crystal, space group, method, net moment [μB per atom]
MgSeO3, Pnma, r2SCAN+rVV10, 0.00